DFT-PBEsol gives barium selenite in No. 11 a unit cell volume (10 atoms) of 171.9 Å³.

r2SCAN+rVV10 gives BiRuF7 in P21 a unit cell volume (Z = 2) of 261.2 Å³.

DFT-PBEsol gives AlAs₄Ga₅Sb₂ in No. 156 a unit cell volume of 295.6 Å³ and a number of atoms in the cell of 12.

DFT-r2SCAN gives Ni3Ir in Pm-3m a unit cell volume (4 atoms) of 46.60 Å³.

DFT-r2SCAN gives AsCrO₆V in No. 5 a unit cell volume (Z = 2) of 173.2 Å³.

SevenNet-l3i5 (machine-learned potential) gives CaCoGa4 in Pmma a unit cell volume of 211.3 Å³ and a number of formula units Z of 2.

DFT-HSE06 predicts that GeMg₂P₄Sn in No. 82 has a unit cell volume of 374.2 Å³ and a number of formula units Z of 2.

DFT-PBE predicts that CNb₂Si in No. 59 has a unit cell volume (Z = 2) of 114.3 Å³ and a volume per atom of 14.28 Å³.